{"formula": "BaSrMg₂Bi₄ intermetallic", "sg": "I4mm, no. 107", "xc": "r²SCAN+rVV10", "Ba 5d projected DOS at the Fermi level (states/eV per Ba atom)": 0.35, "Sr 4d projected DOS at the Fermi level (states/eV per Sr atom)": 0.25, "Bi 6s projected DOS at the Fermi level (states/eV per Bi atom)": 0.004, "Bi 6p projected DOS at the Fermi level (states/eV per Bi atom)": 0.21}
{"formula": "scandium nickel arsenide (ScNi₂As₂)", "sg": "P4/nmm, no. 129", "xc": "DFT (r2SCAN)", "interband part of Im ε(ω) at a photon energy of 0.5 eV": 51, "interband part of Im ε(ω) at a photon energy of 0.75 eV": 37, "interband part of Im ε(ω) at a photon energy of 1 eV": 27, "interband part of Im ε(ω) at a photon energy of 1.25 eV": 33, "interband part of Im ε(ω) at a photon energy of 1.5 eV": 29, "interband part of Im ε(ω) at a photon energy of 2 eV": 21}
{"formula": "niobium chromium silicide (Nb₄Cr₂Si₅)", "sg": "Ibam, no. 72", "xc": "DFT (r2SCAN)", "bulk modulus [GPa]": 173}
{"formula": "hafnium chromium boride (HfCrB₂)", "sg": "Amm2, no. 38", "xc": "DFT (r2SCAN)", "DOS at EF [per eV per atom]": 0.072}